DFT results

CrFe3B2 (Fmm2) was studied in r²SCAN, where its quadrupole coupling size (B) equals 1.06 MHz and its highest NQR line (B) equals 0.547 MHz.